Simulation summary

At the r2SCAN level, Y3Mg3CuAuGa (P-6) shows a reflectivity (450 nm) of 57 %, a reflectivity (550 nm) of 66 %, a reflectivity (633 nm) of 62 % and a reflectivity (650 nm) of 61 %.